Calculated properties

Crystal, Space group, System, Functional, Remark, Result
monoclinic La₂ZnPdO₆, "P2₁/c, #14", Oᵢ center, r²SCAN with HSE06 band edges, further charges may be stable, "PL FWHM (300 K, hole capture, initial charge -2) 0.63 eV"
Cs3Na2VF9, C2/m, -, r²SCAN+U, -, dNN(V–F) 1.85 Å; dNN(Na–F) 2.18 Å; dNN(Cs–F) 2.91 Å
Nb₃B₂(110)/Ag₂ZnSnS₄(103) Schottky contact, -, -, r²SCAN+rVV10 with HSE06 band edges, this method failed a lab check: a barrier's change between two metals on one substrate, n-SBH 0.76 eV; p-SBH 0.56 eV
monoclinic Ca₂RhSbO₆, "P2₁/c, #14", -, r²SCAN, -, elastic constant C46 -5.6 GPa
IrPt5, C2/m, -, r²SCAN, -, resistivity–mean free path product along the worst axis 8.22 ×10⁻¹⁶ Ω m²
BaNb₇O₉(001) on a V₅Si₃(100) substrate, -, -, r²SCAN+rVV10, -, work of separation (WoS) 2.40 J m-2; shortest interfacial contact distance 1.94 Å; work function of BaNb₇O₉ minus that of V₅Si₃ -0.74 eV
monoclinic La₄TiV₄O₁₅, "C2/c, #15", -, r²SCAN, -, net magnetic moment μ 0.00 μ_B/atom
hexagonal HfTiCSb, "P6̄m2, #187", -, r²SCAN, -, imaginary part of the interband dielectric function at 3 eV 10; imaginary part of the interband dielectric function at 5 eV 12